MnB4 [Immm] (uud state) was studied in HSE12s, where its density of states within about 0.4 eV of the Fermi energy equals 0.052 states/eV per atom, its spin polarisation in the vicinity of the Fermi level equals 9.72 % and its largest local magnetic moment (spin contribution) equals 1.460 μB.
Within GGA-PBEsol, CdZnSr4As4 [Cm] is found to have a ΔEf of -1.0 eV/atom.
Within r2SCAN meta-GGA, In2FeHf6 [P-62m] is found to have a ⟨V_Bader⟩(Hf) of 18.5 Å³, a ⟨V_Bader⟩(Fe) of 21.1 Å³ and a ⟨V_Bader⟩(In) of 27.7 Å³.
Within GGA-PBEsol, ZnHg3S4 [R3m] is found to have an elastic stiffness constant C44 of 16.49 GPa, a Voigt-Reuss-Hill Poisson ratio ν_VRH of 0.369, a polycrystalline longitudinal elastic wave velocity vl of 3.538 km s⁻¹, an aggregate shear-wave velocity VS of 1.612 km s⁻¹ and a θD^el of 188.2 K.
AgNi(SO4)2 [P-1] (at 300 K) was studied in r²SCAN+U, where its median heat-carrier speed in the least thermally conductive direction equals 1.1 km s⁻¹.
Within r²SCAN+U shifted to the HSE06 gap, VAl3Ac4O12 [Im-3m] is found to have a photon energy hν at the 10 per micron onset of direct absorption of 7.22 eV, an optical absorption coefficient for vertical transitions at a wavelength of 589 nm of 0.00 per μm and an ideal solar cell efficiency for a 0.5 μm thick absorber with direct absorption only of 0.4 %.
Within r2SCAN meta-GGA, Sc2Pd3Au2 [C2/m] is found to have an electronic DOS at the Fermi energy of 0.40 per eV per atom.
Sn2Ge3C [P3m1] was studied in HISS, where its density of states within about 0.2 eV of the Fermi energy equals 0.064 states/eV per atom, its Voigt–Reuss–Hill shear modulus equals 53.30 GPa, its VRH Young's modulus equals 131.6 GPa, its elastic stiffness constant C11 equals 152.4 GPa, its elastic stiffness constant C12 equals 47.48 GPa and its elastic stiffness constant C13 equals 36.36 GPa.
Within r²SCAN+U, Sr3CrB3O9 [R-3] is found to have an electric field gradient Vzz at Sr of -5.53 ×10²¹ V/m², a η of the EFG at Sr of 0.23, a modulus of the strontium nuclear quadrupole coupling e²Qq/h of 40.8 MHz, a position of the highest-frequency peak in the strontium NQR spectrum of 6.77 MHz, an electric field gradient Vzz at B of 2.75 ×10²¹ V/m² and a η of the EFG at B of 0.16.
Within r2SCAN meta-GGA, InRh2La2 [P4/mbm] is found to have a volume-normalised absorption cross-section of a small spherical particle in water over 400–700 nm of 16 μm²/μm³ and a volume-normalised absorption cross-section of a small spherical particle in water over 700–1350 nm of 4.3 μm²/μm³.
Within r2SCAN meta-GGA, Fe2Rh5Zn [I4/mmm] is found to have a bulk modulus B of 218 GPa.
Within r2SCAN meta-GGA, Cs2PtNpO6 [I4/mmm] is found to have an effective mass of electrons of 2.00 m_e.
Within r2SCAN meta-GGA, K2NiF4-type Ca2GeO4 [I4/mmm] is found to have a most intense Raman peak of 626 cm^-1, a strongest Raman peak area as % of total spectral area of 76, an absolute Raman scattering efficiency of the strongest line of 66 ×10⁻⁹ per cm per sr, a summed Raman efficiency ΣS_i (all peaks) of 87 ×10⁻⁹ per cm per sr and an average electronic contribution to the dielectric constant of 3.68.
Holes in the valence band of SnRhS [P21/c] was studied in HSE06 with spin–orbit coupling, where its maximum power factor per unit relaxation time (PF/τ) at room temperature equals 11 ×10¹⁰ W/(m K² s), its maximum power factor per unit relaxation time (PF/τ) at 600 K equals 32 ×10¹⁰ W/(m K² s) and its maximum power factor per unit relaxation time (PF/τ) at 900 K equals 52 ×10¹⁰ W/(m K² s).
Ca2Sr2I3Br5 [Cm] was studied in r²SCAN+D3(BJ), where its effective mass of electrons equals 0.79 m_e.
langasite-type TaGa3Ca3Si2O14 was studied in r2SCAN meta-GGA (remark: signs depend on the cell's orientation), where its electro-optic coefficient r11 equals 1.02 pm/V and its electro-optic coefficient r41 equals -0.16 pm/V.